Simulation summary

[DFT (PBEsol)] WMn2Pt [P4/mmm]: polycrystalline longitudinal sound velocity = 5.617 km/s, transverse sound velocity vt of the polycrystalline aggregate = 3.156 km/s, θD^el = 445.5 K
[PET-OMAD-S (machine-learned potential)] Ga2Al2B2As5P [C2]: polycrystalline longitudinal sound velocity = 5.758 km/s, transverse sound velocity vt of the polycrystalline aggregate = 3.276 km/s, θD^el = 406.1 K
[DFT (PBEsol)] MnBaO2 [#63]: polycrystalline longitudinal sound velocity = 4.882 km/s, transverse sound velocity vt of the polycrystalline aggregate = 2.655 km/s, θD^el = 347.5 K
[DFT (PBEsol)] BaCoIrO6 [P312]: polycrystalline longitudinal sound velocity = 4.820 km/s, transverse sound velocity vt of the polycrystalline aggregate = 2.417 km/s, θD^el = 336.6 K
[DFT (PBEsol)] Na2Be2AsP [Imma]: polycrystalline longitudinal sound velocity = 5.761 km/s, transverse sound velocity vt of the polycrystalline aggregate = 3.477 km/s, θD^el = 451.3 K
[DFT (PBEsol)] V2Zn3CaO8 [#166]: polycrystalline longitudinal sound velocity = 6.729 km/s, transverse sound velocity vt of the polycrystalline aggregate = 3.223 km/s, θD^el = 484.0 K
[MACE-MPA-0 (machine-learned potential)] AuCo4Ta [#216]: polycrystalline longitudinal sound velocity = 5.102 km/s, transverse sound velocity vt of the polycrystalline aggregate = 2.527 km/s, θD^el = 361.6 K
[SevenNet-0 (machine-learned potential)] ZnBa3O [#221]: polycrystalline longitudinal sound velocity = 3.375 km/s, transverse sound velocity vt of the polycrystalline aggregate = 1.594 km/s, θD^el = 165.2 K
[DFT (PBEsol)] Be4Te3O [#215]: polycrystalline longitudinal sound velocity = 5.267 km/s, transverse sound velocity vt of the polycrystalline aggregate = 3.105 km/s, θD^el = 396.3 K
[DFT (PBEsol)] Ni4TaHfSi4 [#65]: polycrystalline longitudinal sound velocity = 5.881 km/s, transverse sound velocity vt of the polycrystalline aggregate = 3.031 km/s, θD^el = 431.0 K
[DFT (PBEsol)] BaAlInSe2Te2 [Ama2]: polycrystalline longitudinal sound velocity = 2.862 km/s, transverse sound velocity vt of the polycrystalline aggregate = 1.587 km/s, θD^el = 164.8 K
[BEEF-vdW] CdSr2SeO6 [#225], using the Ba2CdSeO6 cell parameters: polycrystalline longitudinal sound velocity = 4.703 km/s, transverse sound velocity vt of the polycrystalline aggregate = 2.260 km/s, θD^el = 311.3 K